Calculated properties

r2SCAN gives Mn3Rh4Sn (I4/mmm) a magnetic moment of 13.64 μB per formula unit.
r2SCAN gives CaPbZr2O6 (Pmc21) a net moment per formula unit of 0.00 μB.
r2SCAN gives Ti3Co2Cu (P-3m1) (remark: another spin order may be lower) a total spin moment of 0.89 μB/formula unit.
r2SCAN predicts that RhPt2Cu (I4/mmm) has a net magnetic moment of 0.39 μB/formula unit.
r2SCAN gives Co2NiCu5 (C2/m) (remark: another spin order may be lower) a magnetic moment of 4.09 μB per formula unit.
r2SCAN+rVV10 predicts that ScOs2Sb (Fm-3m) has a net magnetic moment of 0.00 μB per formula unit.
r2SCAN gives Ti3Pd2 (P4/mmm) (remark: the magnetic order is undecided) a magnetic moment per formula unit of 0.51 μB.
WC predicts that MnPtCu2 (I4/mmm) has a magnetic moment per formula unit of 4.11 μB.
r2SCAN+rVV10 predicts that PbBiSe3 (R3m) has a magnetic moment of 0.00 μB per formula unit.
v2-sregTM predicts that CoNi2Cu2 (P-3m1) has a magnetic moment of 2.81 μB/formula unit.
LDA predicts that VSnSe4 (P3m1) (remark: another spin order may be lower) has a total spin moment of 1.09 μB/formula unit.
PBE gives MnFeCo6 (P4/mmm) a magnetic moment of 13.95 μB/formula unit.
r2SCAN+U predicts that NiAl3O4(OH)4 (Pmn21) has a magnetic moment of 1.00 μB/formula unit.
BEEF-vdW predicts that LiAgMn2Zr2S8 (Imm2) (remark: not the ground state) has a magnetic moment of 8.00 μB per formula unit.
r2SCAN gives RuNbO4 (Cmmm) (remark: the magnetic order is undecided) a total spin moment per formula unit of 1.18 μB.
HSE12s gives HfZr3Co4Ni4In4 (P-43m) (remark: another spin order may be lower) a net magnetic moment of 8.0 μB per formula unit.